Simulation summary

CAM-B3LYP predicts that Mg2Se3Sn2Te in Cm ((100) plane strained biaxially by -1%) has a computed minimum direct band gap of 3.101 eV. HISS predicts that O4PtRu in Cmmm ((001) plane strained biaxially by +2.4%) (remark: doubtful: the run may have ended in a false, metastable or unconverged electronic or spin state) has a computed minimum direct band gap of 0.872 eV. r2SCANh gives Al3As2InSb2 in R3m ((0001) plane strained biaxially by -1.5%) a computed minimum direct band gap of 0.594 eV. HSE06 gives Cd3S6Te2Zn5 in P3m1 a computed minimum direct band gap of 1.166 eV.